| Crystal | Symmetry | Functional | Result |
|---|---|---|---|
| Fr2Hg3Po2 | C2/m | r2SCAN+rVV10 | ΔE_hull 46 meV/atom; DOS(EF) 0.005 per eV per atom; bare electronic specific heat coefficient γ 0.077 mJ/(mol K²); ρ_calc 8.38 g/cm3; SOC-corrected formation energy -0.486 eV/atom |
| SrFeZnP | P4/nmm | r2SCAN+rVV10 | ΔE_hull 186 meV/atom; cohesive energy of the solid 3.55 eV/atom; DOS(EF) 0.48 per eV per atom; bare electronic specific heat coefficient γ 4.48 mJ/(mol K²); ρ_calc 4.87 g/cm3 |
| UHfN2 | R-3m | r2SCAN | ΔE_hull 0.0 meV/atom; cohesive energy of the solid 7.14 eV/atom; DOS(EF) 0.33 per eV per atom; bare electronic specific heat coefficient γ 3.08 mJ/(mol K²); ρ_calc 14.11 g/cm3; SOC-corrected formation energy -1.797 eV/atom |
| Ag2PO3F | C2/c | r2SCAN | S_vib at 50 K 37.1 J/(mol K); S_vib at 100 K 84.0 J/(mol K); S_vib at 200 K 151.9 J/(mol K); S_vib at 298 K 200.9 J/(mol K); S_vib at 600 K 302.4 J/(mol K); S_vib at 1000 K 386.4 J/(mol K) |
| BaPdO2 | P4/mmm | r2SCAN | ΔE_hull 66 meV/atom; cohesive energy of the solid 4.71 eV/atom; DOS(EF) 0.38 per eV per atom; bare electronic specific heat coefficient γ 3.60 mJ/(mol K²); ρ_calc 7.20 g/cm3 |
| Ba3NiO4 | Pmmm | r2SCAN+U, harmonic | ratio of upper to lower edge of the lowest phonon band gap (r2SCAN+U, 1 if no gap) 1; r2SCAN+U ZPE 42.1 meV/atom; phonon entropy at 298 K calculated with r²SCAN+U 232.8 J/(mol K) |
| Mg3Rh4As | I4/mmm | r2SCAN | ΔE_hull 3 meV/atom; cohesive energy of the solid 4.31 eV/atom; DOS(EF) 0.20 per eV per atom; bare electronic specific heat coefficient γ 3.84 mJ/(mol K²); ρ_calc 8.14 g/cm3 |
| Mg3ZrRh2 | Amm2 | r2SCAN | ΔE_hull 100 meV/atom; cohesive energy of the solid 4.08 eV/atom; DOS(EF) 0.36 per eV per atom; bare electronic specific heat coefficient γ 5.16 mJ/(mol K²); ρ_calc 5.70 g/cm3 |